Simulation summary

| formula | space group | functional | spin splitting ΔEVB [meV] | α (VB spin splitting) [eV Å] | spin-splitting energy ΔE (CB) [meV] | conduction band spin splitting parameter αc [eV Å] |
|---|---|---|---|---|---|---|
| La3CoGa2O9 | P-3m1, trigonal | r2SCAN with spin–orbit coupling | 0.00 | 0.00 | 0.00 | 0.00 |